Calculated properties

rSCAN predicts that Ag3 Nb1 Se2 Te2 in Cmm2, No. 35 (remark: doubtful: it includes the strain energy of another functional's geometry) has a formation energy of -0.41 eV/atom.
r2SCAN+U predicts that Cr1 Mn1 O8 P2 in P2_1/m, No. 11 has a formation energy of -2.38 eV/atom.
r²SCAN gives B2 Ni1 Ta1 in Cmcm, No. 63 a formation energy of -0.64 eV/atom.
r²SCAN predicts that Co2 Pt1 Y3 in P4/mmm, No. 123 has a formation energy of -0.51 eV/atom.
r2SCAN+rVV10 gives Y3ScTe6 in R-3 a formation energy of -1.54 eV/atom.
r²SCAN gives Bi1 Ca2 Cl1 in P6_3/mmc, No. 194 a formation energy of -1.53 eV/atom.
r2SCAN+rVV10 predicts that wurtzite HgSe has a formation energy of -0.23 eV/atom. Measurements on HgSe (F-43m) find a formation enthalpy of -0.308 eV/atom (298 K).
r2SCAN+U gives Li5 O9 P2 V1 in Ibam, No. 72 a formation energy of -2.59 eV/atom.
DFT-LDA gives Au3 Mn1 Ti4 in P4/mmm, No. 123 (remark: doubtful) a formation energy of -0.43 eV/atom.
r²SCAN gives Al1 H6 Li2 Na1 in R3, No. 146 a formation energy of -0.30 eV/atom.
r²SCAN predicts that Co3 Ti1 Zn2 in Cmmm, No. 65 has a formation energy of -0.16 eV/atom.
r²SCAN gives Fe2CoAl8 in C2/m a formation energy of -0.18 eV/atom.
r²SCAN predicts that La1 Si6 Sr2 in P6/mmm, No. 191 has a formation energy of -0.46 eV/atom.
r²SCAN predicts that Ag1 As1 Sr1 in P6_3/mmc, No. 194 has a formation energy of -0.92 eV/atom.
r²SCAN gives In1 Ir1 Y1 in P-62m, No. 189 a formation energy of -0.80 eV/atom.
r²SCAN predicts that Mg2RhGe2 in P4/mbm has a formation energy of -0.42 eV/atom.
RPA@PBEsol predicts that CsCl-type CoSi (remark: doubtful: it includes the strain energy of another functional's geometry) has a formation energy of -0.23 eV/atom. As measured, CoSi (P213) has a formation enthalpy of -100 kJ/mol (298 K).
r2SCAN+rVV10 gives C19H20Ru in P-1, No. 2 a formation energy of 0.00 eV/atom.
r²SCAN gives C3 Mn2 Zr2 in C2/m, No. 12 a formation energy of -0.45 eV/atom.
r2SCAN+rVV10 gives anti-Ruddlesden-Popper Ba4Sb2O in I4/mmm a formation energy of -1.81 eV/atom.
r2SCAN+rVV10 predicts that Ca3 I3 Sb1 in I4_132, No. 214 has a formation energy of -1.67 eV/atom.
GGA-PBEsol predicts that Pt1 S1 Sn1 in Pca2_1, No. 29 has a formation energy of -0.65 eV/atom.
r²SCAN gives Ni3 Rh2 Te8 in C2/m, No. 12 a formation energy of -0.26 eV/atom.
r2SCAN+SOC predicts that Mg1 Po4 Zn3 in P-43m, No. 215 has a formation energy of -0.30 eV/atom.
r2SCAN+rVV10 predicts that In1 Pd5 Se2 in I4/mmm, No. 139 has a formation energy of -0.42 eV/atom.
r²SCAN predicts that La2YPd2 in P4/mbm has a formation energy of -0.68 eV/atom.
HSE gives In2 Sr1 Y3 in Pmc2_1, No. 26 (remark: doubtful: it includes the strain energy of another functional's geometry) a formation energy of -0.42 eV/atom.
r²SCAN gives Mg3In2 in R-3m a formation energy of -0.08 eV/atom.
r²SCAN predicts that Lu1 Mn4 Sc3 Si4 in Pm, No. 6 has a formation energy of -0.67 eV/atom.
r2SCAN+U gives Mg1 Ni1 O3 in R-3, No. 148 a formation energy of -1.66 eV/atom.
r²SCAN predicts that Bi1 Pd6 Y12 in Im-3, No. 204 has a formation energy of -0.69 eV/atom.
r2SCAN+rVV10 predicts that Mg1 S1 in F-43m, No. 216 has a formation energy of -1.64 eV/atom. Experiment gives Mg1 S1 (Fm-3m) a formation enthalpy of -346 kJ/mol (298.15 K).